{"formula": "MgZr2TiBi2", "sg": "Immm", "xc": "PBE", "conventional cell volume [Å³]": 276.7, "number of formula units Z": 2}
{"formula": "MgYPt2Si2", "sg": "P-3m1", "xc": "PBEsol", "cell volume [Å³]": 102.7, "number of formula units Z": 1, "volume per atom [Å³]": 17.11}
{"formula": "HfNb2N3", "sg": "I4/mmm", "xc": "PET-MAD-S 1.6 (machine-learned potential)", "volume of the unit cell [Å³]": 134.3, "number of atoms in the cell": 12}
{"formula": "NaCuTiS3", "sg": "Cmcm", "xc": "r²SCAN", "unit cell volume (24 atoms) [Å³]": 433.4, "volume per atom [Å³]": 18.06}
{"formula": "Gd2InSbO7", "sg": "Imma", "xc": "r²SCAN", "unit-cell volume (Z = 4) [Å³]": 579.5, "volume per atom [Å³]": 13.17}
{"formula": "La2Mn3CoGe4", "sg": "C222", "xc": "r²SCAN", "unit cell volume (20 atoms) [Å³]": 386.4, "volume per atom [Å³]": 19.32}
{"formula": "Ru2O5", "sg": "C2/m", "xc": "r²SCAN+rVV10", "unit cell volume (Z = 4) [Å³]": 310.2, "volume per atom [Å³]": 11.08}
{"formula": "MgCu2 Laves phase", "xc": "r²SCAN", "unit-cell volume [Å³]": 336.7, "number of formula units Z": 8}
{"formula": "Sc2Pt4InGe", "sg": "Amm2", "xc": "r²SCAN", "unit cell volume [Å³]": 281.1, "number of formula units Z": 2}
{"formula": "RuCoGa2", "sg": "Fm-3m", "xc": "PET-OMAD-S (machine-learned potential)", "unit cell volume [Å³]": 199.1, "number of formula units Z": 4}
{"formula": "C13H10FNO", "sg": "P21", "xc": "r²SCAN+rVV10", "conventional cell volume (52 atoms) [Å³]": 480.0}
{"formula": "IrCu2Ni", "sg": "I4/mmm", "xc": "PBEsol", "unit cell volume [Å³]": 95.29, "number of atoms in the cell": 8, "volume per atom [Å³]": 11.91}
{"formula": "CsGaS2-mC16", "sg": "C2/c", "xc": "r²SCAN+rVV10", "unit cell volume (16 atoms) [Å³]": 482.2}
{"formula": "Ce(HSO4)3", "sg": "P63", "xc": "r²SCAN+U", "cell volume V [Å³]": 454.1, "number of formula units Z": 2}
{"formula": "distrontium silicate (Sr2SiO4)", "sg": "I4/mmm", "xc": "rMS-RPBEl", "volume of the conventional unit cell (14 atoms) [Å³]": 174.7}
{"formula": "bismuth copper selenium oxide (BiCuOSe)", "sg": "P4/nmm", "xc": "HSE06", "unit-cell volume [Å³]": 138.2, "number of atoms in the cell": 8}
{"formula": "Zr4Ta4N11", "sg": "C2/m", "xc": "r²SCAN", "volume of the unit cell [Å³]": 527.1, "number of atoms in the cell": 38}
{"formula": "(NO2)SbF6", "sg": "Cmmm", "xc": "r²SCAN+rVV10", "unit-cell volume [Å³]": 258.6, "number of formula units Z": 2}
{"formula": "Fe6SiSb3", "sg": "P63/m", "xc": "r²SCAN", "conventional cell volume [Å³]": 339.8, "number of formula units Z": 2}
{"formula": "LiInSSe", "sg": "I212121", "xc": "HSE06", "cell volume [Å³]": 391.7, "number of atoms in the cell": 16}
{"formula": "YInAl10N12", "sg": "P-1", "xc": "PET-OMat-S (machine-learned potential)", "cell volume (24 atoms) [Å³]": 226.0}
{"formula": "Y5Ru2", "sg": "C2/c", "xc": "PBE", "cell volume V (Z = 4) [Å³]": 732.2, "volume per atom [Å³]": 26.15}
{"formula": "Fe2Mn5CoAl4", "sg": "I4mm", "xc": "PBEsol", "remark": "doubtful", "cell volume V [Å³]": 282.0, "number of formula units Z": 2}
{"formula": "ErNiP", "sg": "P63/mmc", "xc": "PBE", "unit cell volume [Å³]": 198.1, "number of formula units Z": 4, "volume per atom [Å³]": 16.51}